Calculations on tetragonal Ra₂BaNiO₄ [P4/nmm] with r2SCAN+U yield a unit cell volume of 305.8 Å³ and a number of formula units Z of 2.
With rSCAN, we obtain for half-Heusler yttrium platinum antimonide a cell volume (12 atoms) of 285.5 Å³ and a volume per atom of 23.79 Å³.
With AM05, we obtain for tetragonal WCu₂Ag [P4/mmm] a unit cell volume of 54.72 Å³ and a number of formula units Z of 1.
With DFT (r2SCAN), we obtain for In6P3AsSb2 [P3m1] a cell volume V of 350.8 Å³, a number of formula units Z of 1 and a volume per atom of 29.24 Å³.
Calculations on HfZrC2 [R-3m] with DFT-LDA yield a cell volume (hexagonal axes, 12 atoms) of 146.9 Å³ and a volume per atom of 12.24 Å³.
Calculations on monoclinic MgGe₃₀TcTe₃₂ [Cm] with r2SCAN+rVV10 yield a cell volume V of 3448 Å³, a number of formula units Z of 2 and a volume per atom of 26.94 Å³.
Calculations on trigonal Ba₂SrTi₃O₉ [P3m1] with rigid-ion Morse (force field) (remark: doubtful) yield a conventional cell volume (15 atoms) of 188.7 Å³ and a volume per atom of 12.58 Å³.
Calculations on hexagonal NdNi₅Sn [P6₃/mmc] with DFT (r2SCAN) yield a cell volume (28 atoms) of 405.4 Å³.
Calculations on orthorhombic ordered Ta₀.₂₅Nb₀.₇₅Mo [Pmmm] with DFT (r2SCAN) yield a cell volume (8 atoms) of 133.3 Å³.
Calculations on orthorhombic MgScInSi [Pmmm] with DFT (r2SCAN) yield a unit cell volume (Z = 1) of 77.89 Å³.
Calculations on Mg3IrO6 [P21/c] with DFT (r2SCAN) yield a unit cell volume (Z = 2) of 202.4 Å³.
Calculations on Ni2GeO4 [Fd-3m] with rigid-ion Morse (force field) yield a unit cell volume (Z = 8) of 567.5 Å³ and a volume per atom of 10.13 Å³.